{"formula": "barium iridium nitride (BaIrN)", "sg": "P4_2/mmc", "xc": "r²SCAN", "absorptive part of the interband relative permittivity at 3 eV": 7.6, "absorptive part of the interband relative permittivity at 5 eV": 3.9}
{"formula": "Y3Zn3Ge2", "sg": "Cmcm", "xc": "r²SCAN", "absorptive part of the interband relative permittivity at 3 eV": 11, "absorptive part of the interband relative permittivity at 5 eV": 9.0}
{"formula": "Zr4Rh3Ir", "sg": "I4/mmm", "xc": "r²SCAN", "absorptive part of the interband relative permittivity at 0.5 eV": 71, "absorptive part of the interband relative permittivity at 0.75 eV": 38, "absorptive part of the interband relative permittivity at 1 eV": 26, "absorptive part of the interband relative permittivity at 1.25 eV": 18, "absorptive part of the interband relative permittivity at 1.5 eV": 12, "absorptive part of the interband relative permittivity at 2 eV": 9.6}
{"formula": "Sr-Ag-Sn compound Sr3Ag4Sn2", "sg": "C2/m", "xc": "r²SCAN", "absorptive part of the interband relative permittivity at 3 eV": 5.6, "absorptive part of the interband relative permittivity at 5 eV": 4.5}
{"formula": "lanthanum telluride (La2Te)", "sg": "Cmcm", "xc": "r2SCAN+rVV10", "absorptive part of the interband relative permittivity at 0.5 eV": 52, "absorptive part of the interband relative permittivity at 0.75 eV": 41, "absorptive part of the interband relative permittivity at 1 eV": 30, "absorptive part of the interband relative permittivity at 1.25 eV": 24, "absorptive part of the interband relative permittivity at 1.5 eV": 18, "absorptive part of the interband relative permittivity at 2 eV": 12}
{"formula": "Zr-Ni-Zn compound ZrNiZn2", "sg": "Cmcm", "xc": "r²SCAN", "absorptive part of the interband relative permittivity at 3 eV": 13, "absorptive part of the interband relative permittivity at 5 eV": 7.3}
{"formula": "yttrium magnesium iridium silicide (Y2MgIr4Si3)", "sg": "P-4m2", "xc": "r²SCAN", "absorptive part of the interband relative permittivity at 0.5 eV": 41, "absorptive part of the interband relative permittivity at 0.75 eV": 28, "absorptive part of the interband relative permittivity at 1 eV": 33, "absorptive part of the interband relative permittivity at 1.25 eV": 18, "absorptive part of the interband relative permittivity at 1.5 eV": 18, "absorptive part of the interband relative permittivity at 2 eV": 17}
{"formula": "WC-type ZrS", "sg": "P-6m2", "xc": "r²SCAN", "absorptive part of the interband relative permittivity at 0.5 eV": 15, "absorptive part of the interband relative permittivity at 0.75 eV": 13, "absorptive part of the interband relative permittivity at 1 eV": 13, "absorptive part of the interband relative permittivity at 1.25 eV": 17, "absorptive part of the interband relative permittivity at 1.5 eV": 19, "absorptive part of the interband relative permittivity at 2 eV": 20}
{"formula": "YAuGa", "sg": "C2/m", "xc": "r²SCAN", "absorptive part of the interband relative permittivity at 3 eV": 8.9, "absorptive part of the interband relative permittivity at 5 eV": 9.7}
{"formula": "Pd-In-Bi compound Pd8InBi2", "sg": "Immm", "xc": "r²SCAN", "absorptive part of the interband relative permittivity at 3 eV": 9.8, "absorptive part of the interband relative permittivity at 5 eV": 6.7}
{"formula": "Sc-Hf compound Sc7Hf", "sg": "Fm-3m", "xc": "r²SCAN", "absorptive part of the interband relative permittivity at 3 eV": 9.3, "absorptive part of the interband relative permittivity at 5 eV": 3.2}
{"formula": "Sn2La6CN", "sg": "Fm-3m", "xc": "r²SCAN", "absorptive part of the interband relative permittivity at 3 eV": 11, "absorptive part of the interband relative permittivity at 5 eV": 10}